DFT results

CoNbS2 in P21/c was studied in r2SCAN, where its average volume per atom equals 15.5 A^3/atom.
orthorhombic La5FeAu2 in Pbam was studied in r2SCAN, where its lanthanum 5d density of states at the Fermi energy per eV per lanthanum atom equals 0.94, its lanthanum 4f density of states at the Fermi energy per eV per lanthanum atom equals 0.096, its iron 3d density of states at the Fermi energy per eV per iron atom equals 0.29 and its gold 5d density of states at the Fermi energy per eV per gold atom equals 0.062.
La2NiRhSi4 in Amm2 was studied in r2SCAN, where its net magnetization equals 0.12 μB/atom.
orthorhombic Al2SnO5 in Cmcm was studied in HSE06, where its calculated band-gap energy equals 5.10 eV.
Y4GaN5 in Immm was studied in HSE06, where its enthalpy of formation equals -1.38 eV/atom.
Within r²SCAN with HSE06 band edges, a Sb monovacancy (V_Sb) in triclinic K2ZnSb(SH)S3 in P-1 (in equilibrium with the phases into which the crystal would decompose) (remark: further charges may be stable) is found to have an E_form (EF at midgap) of 1.56 eV.
I on Te's site in InSiTe in R-3m was studied in r²SCAN+rVV10 with HSE06 band edges, where its ε(+/0) − Ev equals 0.88 eV and its Ec − ε(+/0) equals 0.02 eV.
Within LDA, tetragonal ordered ZnS0.25Se0.75 in I-42m (+1% uniaxial strain along [001]) is found to have an average volume per atom of 21.5 A^3/atom.